Computed values

According to r²SCAN, cubic RePd12 [Im-3, no. 204] (remark: without LO-TO splitting) has a top optical phonon of 227 cm⁻¹. At the r2SCAN+U level, rhombohedral SrCr2SnO6 [R3, no. 146] shows a hole mass (in the ab plane) of 8.2 m_e and a hole mass (along c) of 49 m_e. At the r²SCAN level, the (001) surface plane of tetragonal Cr3SnN [P-4m2, no. 115] (Cr termination above N) shows a work function of 4.22 eV. At the r2SCAN+D3(BJ) level, C4H4I2HgN2 [C2/c] shows a mean electron mass of 0.70 electron masses. At the r2SCAN+rVV10 with HSE06 band edges level, R-3m Ba3V2O8(01-15) on I-4 ZnAl2Se4(100) shows a valence offset (film less substrate) of -1.11 eV and a conduction offset (film less substrate) of 1.00 eV. According to HSE06, RbBa2RuO5 [Immm] has a computed least direct gap of 2.74 eV. At the r²SCAN level, L10 MnPt (absolute temperature 300 K) shows a median free path (heat carriers) of 31 nm, a median speed (heat carriers) of 2.2 km/s and a median lifetime (heat carriers) of 14 ps. At the r2SCAN+rVV10 level, tetragonal Ba4SnSb4 [P42/nmc, no. 137] shows a field gradient Vzz (Sb) of 37.0 ×10²¹ V/m², a field gradient's asymmetry (Sb) of 0.24, a quadrupole coupling size (Sb) of 486 MHz and a highest NQR line (Sb) of 144 MHz. At the r²SCAN level, monoclinic PtAu8Zn2 [C2/m, no. 12] shows an electrons per atom (filled shells, Pt 5d) of 9.3, a band centre from the Fermi level (filled shells, Pt 5d) of -2.45 eV, an electrons per atom (filled shells, Au 5d) of 9.8, a band centre from the Fermi level (filled shells, Au 5d) of -4.60 eV, an electrons per atom (filled shells, Zn 3d) of 10 and a band centre from the Fermi level (filled shells, Zn 3d) of -7.80 eV. According to r²SCAN, orthorhombic MnCo6Al5 [Cmmm, no. 65] has a rms displacement at 298 K (Mn, a) of 0.059 Å, a rms displacement at 298 K (Mn, b) of 0.059 Å, a rms displacement at 298 K (Mn, c) of 0.057 Å, a rms displacement at 298 K (Co, a) of 0.061 Å, a rms displacement at 298 K (Co, b) of 0.061 Å and a rms displacement at 298 K (Co, c) of 0.058 Å. At the r2SCAN+rVV10 level, C22H34I6N2Pd2 [P-1] shows an electrons per atom (filled shells, N 2p) of 2.5, a band centre from the valence band top (filled shells, N 2p) of -6.72 eV, an electrons per atom (filled shells, H 1s) of 0.7, a band centre from the valence band top (filled shells, H 1s) of -5.68 eV, an electrons per atom (filled shells, Pd 4d) of 9.2 and a band centre from the valence band top (filled shells, Pd 4d) of -1.78 eV. At the r²SCAN level, orthorhombic La2GdO3 [Immm, no. 71] shows an energy of formation of -3.02 eV per atom. According to r2SCAN with spin–orbit coupling, electrons in HfZr2Ni3PdAs4 [Pm] (remark: The undoped crystal's own electrons and holes change the coefficient by 10 μV/K or more up to 10²¹ per cm³ at 300 K, up to 10²¹ at 600 K and up to 10²¹ at 900 K, and the second set's often at heavier doping and lower temperature too. Those values hang on the overlap, and on giving electrons and holes the same relaxation time. r2SCAN can close a real gap. HSE06 gives these bands no gap) has a highest power factor over relaxation time (300 K) of 2.4 ×10¹⁰ W/(m K² s), a highest power factor over relaxation time (600 K) of 4.5 ×10¹⁰ W/(m K² s) and a highest power factor over relaxation time (900 K) of 4.4 ×10¹⁰ W/(m K² s). According to HSE06, C6H11I3N2 [P-1] has a computed least direct gap of 2.29 eV, a computed band gap with spin-orbit coupling of 2.07 eV and a computed least direct gap with spin-orbit coupling of 2.09 eV. According to r²SCAN, orthorhombic Cs2KRbAu4Se4 [Imm2, no. 44] (under uniaxial strain of +2% in the [100] direction, other dimensions fixed) has a mean distance to the nearest neighbour of 2.804 Å, a shortest distance from Se to its first shell of neighbours of 2.432 Å and a longest distance from Se to its first shell of neighbours of 2.440 Å. At the r²SCAN level, monoclinic K2Pt(CN)4Cl2 [P21/c, no. 14] shows a mean Bader charge (K) of 0.89 e, a mean Bader charge (Pt) of 1.07 e, a mean Bader charge (C) of 0.90 e, a mean Bader charge (N) of -1.40 e and a mean Bader charge (Cl) of -0.42 e. At the r²SCAN level, Na3CrH7 [Cm] shows an electron density of states mass of 2.8 m_e, an effective density of conduction states at 300 K of 1.2e+20 per cm³, a distance to the next conduction band of its spin of 0.37 eV, a hole mass of 27 m_e, a hole density of states mass of 20 m_e and an effective density of valence states at 300 K of 2.2e+21 per cm³. At the HSE06 level, rhombohedral Ti3Ru4Al [R-3m, no. 166] shows a density of states within about 0.2 eV of the Fermi level of 0.427 states/eV per atom. At the r2SCAN+rVV10 with HSE06 band edges level, a cubic AuZn (110)/cubic IrAs3 (110) stack (remark: this method failed a lab check: a barrier's change between two metals on one substrate) shows an electron barrier of 1.06 eV and a hole barrier of -0.33 eV. At the r²SCAN level, cubic Sc2C [Fd-3m, no. 227] shows a nearest neighbours (Sc–C) of 2.29 Å. According to r²SCAN, triclinic Na2Cu2Si4O11 [P-1, no. 2] (absolute temperature 600 K) has a cubic forces at classical thermal displacements percent of harmonic of 20, a four phonon percent of heat carrying phonons scattering of 32 and a tunnelling percent of conductivity of 45. At the r²SCAN level, monoclinic Al3F11 [C2/m, no. 12] shows a volume of 10.8 Å³ per atom. At the B1WC level, CsScMnI6 [P312] (-1.5% biaxial strain in the (0001) plane) shows a computed band gap of 3.12 eV. At the r2SCAN+rVV10 level, triclinic C13H28N2O13 [P1, no. 1] shows a bulk modulus of 22 GPa. According to r2SCAN with HSE06 band edges, a titanium monovacancy in lithium niobate-type MgTiO3 (remark: further charges may be stable) has a transition level above valence band (0/-3) of 2.11 eV, a transition level below conduction band (0/-3) of 3.00 eV, a transition level above valence band (-3/-4) of 2.18 eV and a transition level below conduction band (-3/-4) of 2.93 eV. At the r²SCAN level, trigonal InSnSb [P3m1, no. 156] (under uniaxial strain of -1.5% in the [0001] direction) shows a lowest optical phonon at the zone centre (negative if imaginary) of 76.91 cm⁻¹. At the r²SCAN level, PdAuZn [Cm] shows a nearest neighbours (Pd–Zn) of 2.62 Å, a nearest neighbours (Au–Zn) of 2.69 Å and a nearest neighbours (Au–Au) of 2.74 Å. According to r²SCAN, tetragonal ZrNiPtZn [I-4m2, no. 119] has a shear modulus of 42.7 GPa, a Young's modulus of 118 GPa, a Poisson ratio of 0.38, a density of 11.2 g/cm³, a hydrostatic bulk modulus of 163 GPa and a universal anisotropy index of 2.8. At the r²SCAN level, tetragonal LaPd2ZnGa [I-4m2, no. 119] (remark: elastically unstable) shows an elastic constant (C11) of 125 GPa, an elastic constant (C12) of 76.4 GPa, an elastic constant (C13) of 96.4 GPa, an elastic constant (C33) of 126 GPa, an elastic constant (C44) of 22.9 GPa and an elastic constant (C66) of -4.2 GPa. According to r2SCAN+rVV10 shifted to the HSE06 gap, tetragonal MgHg2CdSe4 [I-42m, no. 121] has a refractive index at long wavelengths of 2.68, an electronic permittivity of 7.17, a refractive index at 589 nm of 2.85, a birefringence at long wavelengths of 0.027, a birefringence at 589 nm of 0.005 and an onset of direct absorption at 1 per μm of 1.17 eV. According to HSE06, BaZnO2 [Pnma] has an electronic permittivity of 3.70, a refractive index of 1.92, a birefringence of 0.070, a reflectance below the gap of 0.100 and an electronic polarisability of 7.38 Å³ per formula unit. At the phonons alone in r2SCAN, at 300 K level, LiInGa2 [P4/mmm] shows a mean free path of electrons at 300 K in r2SCAN of 7.8 nm.